Computed values

MgCd3Se2Te2 (space group P3m1) by DFT-PBE -> unit cell volume 257.6 Å³, number of formula units Z 1